## Ba<sub>2</sub>OsO<sub>6</sub> (P-3m1, #164), temperature: 300, grain: 50
Boltzmann equation in PET-MAD, on a structure that the potential relaxed and DFT didn't results
MLIP-BTE fraction of phonon thermal conductivity arising from intermode tunneling at 300 K: 5.00 %
Γ<sub>4ph</sub>/Γ<sub>total</sub> of heat-carrying modes (300 K, BTE, ML potential): 8.3 %
phonon mean free path at 50% cumulative lattice thermal conductivity at 300 K (BTE, machine-learning potential): 13.3 nm
MLIP lattice thermal conductivity in the a direction at 300 K from the phonon BTE: 4.36 W m-1 K-1
lattice thermal conductivity along the b axis at 300 K from the Boltzmann transport equation with a machine-learning potential: 4.36 W m-1 K-1
c-axis κ<sub>lat</sub> at 300 K from Boltzmann transport with a machine-learned force field: 2.86 W m-1 K-1